Simulation summary

With r2SCAN+rVV10, we obtain for CaLa2P2 (P4/mbm) a mean atoms-in-molecules (AIM) basin volume for Ca of 15.7 Å³, a mean atoms-in-molecules (AIM) basin volume for La of 24.3 Å³ and a mean atoms-in-molecules (AIM) basin volume for P of 30.3 Å³. Calculations on BaNiIn2 (Cmcm) with r2SCAN meta-GGA yield a mean atoms-in-molecules (AIM) basin volume for Ba of 28.7 Å³, a mean atoms-in-molecules (AIM) basin volume for Ni of 19.0 Å³ and a mean atoms-in-molecules (AIM) basin volume for In of 28.0 Å³. With r2SCAN meta-GGA, we obtain for LaY2InN (P4/mmm) a mean atoms-in-molecules (AIM) basin volume for La of 23.7 Å³, a mean atoms-in-molecules (AIM) basin volume for Y of 18.2 Å³, a mean atoms-in-molecules (AIM) basin volume for In of 43.9 Å³ and a mean atoms-in-molecules (AIM) basin volume for N of 16.0 Å³. Calculations on TiFe3Co4 (Pmmm) with r2SCAN meta-GGA yield a mean atoms-in-molecules (AIM) basin volume for Ti of 9.3 Å³, a mean atoms-in-molecules (AIM) basin volume for Fe of 11.3 Å³ and a mean atoms-in-molecules (AIM) basin volume for Co of 12.9 Å³.